Simulation summary

We ran r²SCAN+rVV10 on GeTe2 [I-42d] and found that its magnetic moment is 0.00 μB per formula unit. When Mn₆O₅F₇ [P1, No. 1] is calculated with r²SCAN+U, the total magnetic moment is 0.00 μB/formula unit. When Fe₁₂B₄As₃ [P4₂/mmc, No. 131] is calculated with r2SCAN meta-GGA (remark: the magnetic order is undecided), the total magnetic moment per formula unit is 29.38 μB. When MgHg₂Cd₂Te₅ [Cm, No. 8] is calculated with r²SCAN+rVV10, the total spin moment is 0.00 μB per formula unit. We ran r2SCAN meta-GGA on Th6AlGe2 [I4/mcm] and found that its net moment is 0.00 μB/formula unit. We ran HSE06 hybrid DFT on Li₂MnBr₄ [Cmmm, No. 65] (remark: other calculations of this phase find no net moment) and found that its magnetic moment per formula unit is 5.00 μB. We ran r²SCAN+rVV10 on BaHgS₂ [Pmc2₁, No. 26] and found that its magnetic moment is 0.00 μB/formula unit. When InGa7Se20 [Cm] is calculated with rev-vdW-DF2, the total magnetic moment is 0.00 μB per formula unit. When CuZnGa₂ [P4/mmm, No. 123] is calculated with r2SCAN meta-GGA, the total magnetic moment is 0.00 μB/formula unit. When Pt₂Pd₃Ni₃ [Pmmm, No. 47] is calculated with DFT (PBEsol) (remark: another spin order may be lower), the magnetic moment per formula unit is 3.50 μB. We ran r²SCAN+rVV10 on Nb₂GeSiSb₂ [P4̄m2, No. 115] and found that its net moment is 0.00 μB per formula unit. When NaCrI₃ [Pnma, No. 62] is calculated with r²SCAN+rVV10, the net moment is 4.0 μB/formula unit. We ran r²SCAN+D4 on Sb₄Te₃ [R3̄m, No. 166] and found that its magnetic moment is 0.00 μB/formula unit. We ran r2SCAN meta-GGA on Mn₂Ir₄GaAl [P4/mmm, No. 123] (remark: another spin order may be lower) and found that its net moment is 8.19 μB per formula unit. When Na7Bi3O10 [C2] is calculated with r2SCAN meta-GGA, the net magnetic moment is 0.00 μB/formula unit. We ran DFT (PBEsol) on TiPt₂CoGe₂ [P6̄m2, No. 187] (remark: another spin order may be lower) and found that its total spin moment is 0.86 μB per formula unit. We ran r²SCAN+U on Li₅Ni₃Ti₂O₁₀ [P1̄, No. 2] and found that its magnetic moment is 5.0 μB/formula unit. When Cd₄OF₆ [P4₂/nmc, No. 137] is calculated with r2SCAN meta-GGA, the total spin moment per formula unit is 0.00 μB. When Lu₂HgO₄ [C2/m, No. 12] is calculated with r2SCAN meta-GGA, the net magnetic moment per formula unit is 0.00 μB. We ran HISS on ScCu₂O₄ [I4₁/a, No. 88] (remark: other calculations of this phase find no net moment) and found that its net moment per formula unit is 1.00 μB. When palladium selenite (PdSeO₃) [C2/m, No. 12] is calculated with HSE06+D3, the magnetic moment per formula unit is 0.00 μB. When corundum-type titanium sesquioxide is calculated with revPBE, the magnetic moment is 0.00 μB per formula unit. When KCu₂AsS₄ [I4̄2m, No. 121] is calculated with r2SCAN meta-GGA, the net moment is 0.00 μB/formula unit. We ran r2SCAN meta-GGA on CrMoCl₆ [Cm, No. 8] and found that its net magnetic moment per formula unit is 3.00 μB. When Ba₂Er₂O₅ [C2/m, No. 12] is calculated with DFT (PBEsol) (remark: another spin order may be lower), the total magnetic moment is 6.00 μB/formula unit. We ran r²SCAN+rVV10 on Cu₄SnO₄ [P4/mmm, No. 123] and found that its net moment per formula unit is 0.00 μB. We ran r2SCAN meta-GGA on Sb₂CrO₂Te₃ [I4/mmm, No. 139] (remark: another spin order may be lower) and found that its net moment per formula unit is 2.95 μB. We ran r2SCAN meta-GGA on Th₂Fe₁₇ [R3̄m, No. 166] and found that its total spin moment is 42.40 μB per formula unit. When SbS₂ [P2₁/c, No. 14] is calculated with r²SCAN+rVV10, the magnetic moment is 0.00 μB/formula unit. When SrCu₄Sb₂ [R3̄m, No. 166] is calculated with r2SCAN meta-GGA, the net magnetic moment is 0.00 μB per formula unit. We ran r2SCAN meta-GGA on CrFe₂ [P3̄m1, No. 164] (remark: doubtful) and found that its total spin moment per formula unit is 3.99 μB. When Pt2MnGa [Fm-3m] is calculated with DFT (PBEsol) (remark: another spin order may be lower), the net magnetic moment is 4.05 μB per formula unit.